{"compound": "Bi2TeO6", "space_group": "Cmce, no. 64", "method": "r2SCAN meta-GGA", "energy of formation [eV/atom]": -1.27}
{"compound": "BaBiBO4", "space_group": "P21/m", "system": "at 300 K", "method": "r2SCAN meta-GGA", "frequency below which heat is carried in 100 nm grains (50%) [cm-1]": 50, "frequency below which heat is carried in 100 nm grains (90%) [cm-1]": 238}
{"compound": "1T-niobium diselenide", "method": "r2SCAN+rVV10", "nearest neighbours (Nb–Se) [Å]": 2.60}
{"compound": "Cm4O3Br4", "space_group": "Pmm2", "method": "HSE06 hybrid DFT", "computed least direct gap [eV]": 1.68, "computed band gap with spin-orbit coupling [eV]": 1.19}
{"compound": "HgGaCl4", "space_group": "P-1, no. 2", "system": "under 4 GPa", "method": "r2SCAN+D3(BJ)", "computed band gap [eV]": 3.07}
{"compound": "SrCaMgBi2", "space_group": "Cmc21", "method": "r2SCAN+rVV10", "bulk modulus [GPa]": 35}
{"compound": "Y2NiAuC", "space_group": "P4/mmm", "method": "r2SCAN meta-GGA", "reflectance (450 nm) [%]": 50, "reflectance (550 nm) [%]": 44, "reflectance (633 nm) [%]": 50, "reflectance (650 nm) [%]": 51}
{"compound": "Co3O4(110)/SrCN2(01-12) interface", "method": "r2SCAN+rVV10 with HSE06 band edges", "valence offset (film less substrate) [eV]": -0.49, "conduction offset (film less substrate) [eV]": -1.70}
{"compound": "Cs2KPtO2", "space_group": "Pnnm", "method": "HSE06 hybrid DFT", "computed band gap [eV]": 1.41}
{"compound": "junction between AlAsSb (Sb content 43.75%) and In0.1875Al0.8125As0.6875Sb0.3125 on a (001) InP substrate", "method": "HSE06 + spin-orbit coupling", "electron barrier from the first layer into the second [eV]": 0.104, "hole barrier from the first layer into the second [eV]": -0.0342, "computed first layer's gap [eV]": 1.55, "computed second layer's gap [eV]": 1.62}
{"compound": "TiCoZn2", "space_group": "Pmmn", "method": "r2SCAN meta-GGA", "remark": "metallic, and in good metals electrons carry most of the heat", "bulk over shear modulus": 2.43, "longitudinal sound speed [km/s]": 5.19, "transverse sound speed [km/s]": 2.68, "mean sound speed [km/s]": 3.00, "Debye temperature [K]": 377, "minimum lattice thermal conductivity [W/(m K)]": 1.0}
{"compound": "LaGa", "space_group": "Pm-3m, no. 221", "method": "r2SCAN meta-GGA", "shear modulus [GPa]": 30.7, "Young's modulus [GPa]": 77.9, "Poisson ratio": 0.27, "density [g/cm³]": 6.45, "hydrostatic bulk modulus [GPa]": 56.6, "universal anisotropy index": 1.0}
{"compound": "(100) NbRuAu surface", "space_group": "Cmcm, no. 63", "system": "film thickness 4.6 Å", "method": "HSE06 hybrid DFT", "computed band gap [eV]": 0.00}
{"compound": "(100) vanadium dihydride surface", "space_group": "I4/mmm, no. 139", "system": "outermost layer VH2, subsurface VH2", "method": "r2SCAN meta-GGA", "outer atoms move out from slab middle (V) [Å]": -0.15, "outer atoms move out from slab middle (H) [Å]": 0.06}
{"compound": "V2Sb", "space_group": "P4/nmm, no. 129", "method": "r2SCAN meta-GGA", "energy of formation [eV/atom]": -0.08}
{"compound": "Y3Ag2Ge4", "space_group": "C2/m, no. 12", "method": "r2SCAN meta-GGA", "energy of formation [eV/atom]": -0.65}